Computed values

Formula; Space group; Functional; ε_2^inter(0.5 eV); ε_2^inter(0.75 eV); ε_2^inter(1 eV); ε_2^inter(1.25 eV); ε_2^inter(1.5 eV); ε_2^inter(2 eV)
Sn3AlSr2; Cm; r²SCAN; 45; 43; 25; 30; 27; 20